We ran LDA on CuZn3Te4 (P-43m, cubic) (biaxially strained by +2% in the (110) plane, cell otherwise fixed) and found that its calculated bandgap energy is 0.00 eV.

When Y2Rh5InGe2 (P4/mbm) is calculated with r²SCAN, the calculated bandgap energy is 0.00 eV.